DFT results

BiScO3 (bismuth scandate) [R3c, no. 161], O vacancy (V_{O}) / r²SCAN, against HSE06's band edges / depth of the V_O donor level below the conduction band edge: 1.64 eV / depth of the defect's deepest level from the nearer band edge: 1.64 eV / acceptor charge transition level referenced to the VBM: 3.30 eV